Simulation summary

r2SCAN+rVV10 run on MgCd2Sb2 (space group I41/acd) finished: net magnetic moment = 0.00 μB/formula unit
DFT-PBE run on KCdAs (space group P4/nmm, tetragonal) finished: net magnetic moment = 0.00 μB/formula unit
DFT-r2SCAN run on Pt4PdFe7 (space group P-1, triclinic) (remark: another spin order may be lower) finished: net magnetic moment = 22.76 μB/formula unit
r2SCAN+rVV10 run on In3SbS6 (space group P21/m, monoclinic) finished: net magnetic moment = 0.00 μB/formula unit
optB88-vdW run on chromium tribromide (space group R-3, rhombohedral) finished: net magnetic moment = 3.0 μB/formula unit
DFT-r2SCAN run on TiWSbAs3 (space group C2/m, monoclinic) finished: net magnetic moment = 0.00 μB/formula unit
DFT (LDA) run on La2MnCuSi4 (space group Amm2, orthorhombic) (remark: another spin order may be lower) finished: net magnetic moment = 2.59 μB/formula unit
r2SCAN+rVV10 run on LiIO3 (space group P63) finished: net magnetic moment = 0.00 μB/formula unit
DFT-PBE run on CsCu2Br3 (space group Cmcm, orthorhombic) finished: net magnetic moment = 0.00 μB/formula unit
DFT-r2SCAN run on TlBi2CuS4 (space group R3m, rhombohedral) finished: net magnetic moment = 0.00 μB/formula unit
r2SCAN+U run on NaCr(SeO3)2 (space group P3, trigonal) (remark: the magnetic order is undecided) finished: net magnetic moment = 1.0 μB/formula unit
DFT-PBE run on Pb3Th2Cl14 (space group C2, monoclinic) finished: net magnetic moment = 0.00 μB/formula unit